Simulation summary

NaCdSb (P4/nmm), on the lattice of NaMgSb; r²SCAN; mean nearest-neighbour distance: 3.027 angstrom; mean Cd-site bond distance (CN = 4): 2.955 angstrom
Ni3O4 (#65); GGA-PBEsol; average volume per atom: 9.3 Å^3/atom